At the BLYP level, Ru2Ir9Co in P4/mmm, no. 123 (remark: other calculations of this phase find no net moment) shows a magnetic moment of 0.77 μB/formula unit.

According to r2SCAN+rVV10, SbP2O6F2 in P-3, no. 147 has a net magnetic moment of 0.00 μB/formula unit.